Cu₃RhCl₆ (copper rhodium chloride) [R-3]
functional: DFT-r2SCAN
density: 3.90 g/cm³
energy above competing phases: 45 meV/atom
cohesive energy: 3.17 eV/atom